{"compound": "monoclinic SnSi2O6", "space_group": "C2", "method": "MACE-MPA-0 (machine-learned potential)", "unit cell volume (18 atoms) [Å³]": 268.1, "volume per atom [Å³]": 14.90}
{"compound": "InTlS2-III", "space_group": "P63/mmc", "method": "r2SCAN+rVV10", "unit cell volume (8 atoms) [Å³]": 189.6}
{"compound": "orthorhombic CuYBaTeS2", "space_group": "Cmcm", "method": "r2SCAN+rVV10", "unit cell volume (Z = 4) [Å³]": 645.6}
{"compound": "monoclinic GaAlS2I2", "space_group": "Pc", "method": "rVV10", "unit cell volume [Å³]": 355.6, "number of formula units Z": 2, "volume per atom [Å³]": 29.63}
{"compound": "orthorhombic Ti2CaSrO6", "space_group": "Imm2", "method": "PBE+U", "unit cell volume (20 atoms) [Å³]": 241.4, "volume per atom [Å³]": 12.07}
{"compound": "Lu12AsPS8", "space_group": "Amm2", "method": "PET-OMAD-S (machine-learned potential)", "unit cell volume (44 atoms) [Å³]": 868.7}
{"compound": "hexagonal Al3Co2Nb3", "space_group": "P-62m", "method": "r2SCAN+rVV10", "unit cell volume (8 atoms) [Å³]": 122.3, "volume per atom [Å³]": 15.29}
{"compound": "tetragonal SiC3", "space_group": "P-4m2", "method": "DFT-PBEsol", "unit cell volume (Z = 1) [Å³]": 31.79}
{"compound": "tetragonal GaInCu2Se4", "space_group": "I-4", "method": "DFT-PBEsol", "unit cell volume (16 atoms) [Å³]": 366.4, "volume per atom [Å³]": 22.90}
{"compound": "cubic SnRh7", "space_group": "Fm-3m", "method": "r2SCAN-L", "unit cell volume [Å³]": 470.0, "number of formula units Z": 4}
{"compound": "orthorhombic NiYC2", "space_group": "Amm2", "method": "PET-OMat-S (machine-learned potential)", "unit cell volume (8 atoms) [Å³]": 97.49}
{"compound": "triclinic Ru11HIO47", "space_group": "P1", "method": "optB86b-vdW", "unit cell volume (Z = 1) [Å³]": 925.2}
{"compound": "orthorhombic HfSb", "space_group": "Cmcm", "method": "DFT-r2SCAN", "unit cell volume [Å³]": 550.6, "number of atoms in the cell": 24, "volume per atom [Å³]": 22.94}
{"compound": "NbO2(OCN)", "space_group": "Pc", "method": "rev-vdW-DF2", "unit cell volume [Å³]": 180.1, "number of atoms in the cell": 12, "volume per atom [Å³]": 15.01}
{"compound": "orthorhombic In3Sr7O2", "space_group": "Cmmm", "method": "MACE-MPA-0 (machine-learned potential)", "unit cell volume [Å³]": 695.7, "number of formula units Z": 2}
{"compound": "tetragonal Ni2Ir4Ti2B", "space_group": "I4/mmm", "method": "MACE-MPA-0 (machine-learned potential)", "unit cell volume (Z = 2) [Å³]": 236.7, "volume per atom [Å³]": 13.15}